First-principles data

compound & symmetry & functional & electronic specific heat coefficient γ calculated with r2SCAN [mJ/(mol K²)] \\
\hline
Pd3B & Pnma, no. 62 & r2SCAN with the coupling to phonons & 4.22 \\
Zr6ZnPb2 & P-62m & r2SCAN with the coupling to phonons & 28.48 \\
Au2SrSb2 & P21/m, no. 11 & r2SCAN with the coupling to phonons & 5.34 \\
Ti2NbAg4Au2In & P4/mmm & r2SCAN with the coupling to phonons & 27.84 \\
Zr3HfO & C2/m, no. 12 & r2SCAN with the coupling to phonons & 7.82 \\
Rh4Pd2In2C & P4/mmm & r2SCAN with the coupling to phonons & 22.76 \\
SnHf2C MAX phase & - & r2SCAN with the coupling to phonons & 5.18 \\